formula & space group & functional & result \\
\hline
V2OF7 & Pc & r2SCAN+U+rVV10 & electric field gradient Vzz at O 1.59 ×10²¹ V/m²; (Vxx − Vyy)/Vzz at the O site 0.51; abs(CQ) for O 0.986 MHz; highest zero-field quadrupole resonance frequency of the O nuclei 0.283 MHz \\
K2NaNiF6 & I4/mmm & HSE06 & calculated band gap 2.82 eV \\
PrCo3Ga2 & P6/mmm & r2SCAN & modulus of rigidity (G) 46.5 GPa; modulus of elasticity in tension 123 GPa; Poisson ratio (ν) 0.33; density 8.16 g/cc; bulk modulus (K) 118 GPa; elastic anisotropy index Aᵁ 0.03 \\
MgCdTi2O6 & R3 & r2SCAN & formation energy per atom -2.88 eV atom⁻¹ \\